Computed values

| compound | symmetry | method | result |
|---|---|---|---|
| In3AlSb4 | Cm | BLYP+D3 | unit cell volume 567.5 Å³; number of formula units Z 2 |
| SrTaNO2 | Ima2, #46 | PET-OMAD-S (machine-learned potential) | unit-cell volume (20 atoms) 258.8 Å³ |
| ScVIr5P2 | P4/mmm, #123 | PBEsol | unit cell volume 128.0 Å³; number of atoms in the cell 9; volume per atom 14.22 Å³ |
| Y2ScGaAl2N6 | C2, #5 | PBEsol | conventional cell volume 268.1 Å³; number of formula units Z 2; volume per atom 11.17 Å³ |
| gallium monoxide | P6_3/mmc, #194 | r2SCAN+rVV10 | volume of the conventional unit cell (Z = 4) 101.3 Å³; volume per atom 12.66 Å³ |
| CuMg2InS4 | Pmn2_1, #31 | r2SCAN | unit cell volume 350.6 Å³; number of formula units Z 2 |
| K2TaNbO6 | P4/mmm, #123 | LDA | unit cell volume (10 atoms) 123.6 Å³ |
| Sn3GeTe4 | R3m, #160 | PBEsol | cell volume V (hexagonal axes) 724.7 Å³; number of atoms in the cell 24; volume per atom 30.20 Å³ |
| In3GaS4 | R3m, #160 | r2SCAN+rVV10 | cell volume V (hexagonal axes) 1205 Å³; number of formula units Z 6 |
| AgCu3O2 | R-3m, #166 | PBE | volume of the unit cell (hexagonal axes) 269.8 Å³; number of formula units Z 3 |
| TaWN2 | P-6m2, #187 | revTPSS | volume of the unit cell (Z = 1) 42.04 Å³; volume per atom 10.51 Å³ |
| Pt3Cu4 | Imm2, #44 | r2SCAN | cell volume V (14 atoms) 185.9 Å³ |
| HfAl | P4/mmm, #123 | PBEsol | volume of the unit cell (2 atoms) 36.55 Å³; volume per atom 18.28 Å³ |
| matlockite-type BaFBr | P4/nmm, #129 | revPBE | volume of the unit cell (Z = 2) 166.4 Å³; volume per atom 27.74 Å³ |
| CaCo3ZnAl | P2/m, #10 | PET-OMat-S (machine-learned potential) | unit cell volume 91.93 Å³; number of formula units Z 1 |
| Cs2YAcS4 | P2/m, #10 | r2SCAN+rVV10 | cell volume V 253.2 Å³; number of atoms in the cell 8 |
| olivine-type Tm2ZnS4 | - | PBEsol | volume of the conventional unit cell 629.2 Å³; number of formula units Z 4 |
| Ba2HfTe4 | I4/mmm, #139 | MACE-MPA-0 (machine-learned potential) | volume of the unit cell (14 atoms) 540.3 Å³ |
| BiInS3 | P321, #150 | r2SCAN+rVV10 | volume of the unit cell (Z = 14) 1763 Å³ |
| cubic sodium thioantimonate | - | r2SCAN | conventional cell volume 369.6 Å³; number of formula units Z 2 |
| KRbI2BrCl | P1, #1 | r2SCAN | unit cell volume 502.0 Å³; number of formula units Z 2 |
| HfZr2N | C2, #5 | r2SCAN | cell volume (16 atoms) 288.0 Å³ |
| PtHf2S5 | P6_3/mmc, #194 | r2SCAN+rVV10 | cell volume V (Z = 2) 372.3 Å³ |
| Mn4FeAu | P4/mmm | r2SCAN | unit-cell volume (Z = 1) 86.94 Å³; volume per atom 14.49 Å³ |